Formula & Space group & Functional & Remark & Magnetic moment [μB per formula unit] \\
\hline
B2O3 & Pbcn & r²SCAN & - & 0.00 \\
Rb$_{2}$BaPdV$_{2}$O$_{8}$ & P-1 & r²SCAN+rVV10 & - & 0.00 \\
Ru$_{3}$Co$_{6}$Ag$_{5}$ & P3m1 & PBEsol & doubtful; another spin order may be lower & 8.60 \\
Rb$_{2}$CuZnF$_{6}$ & P4/mmm & r²SCAN & - & 0.00 \\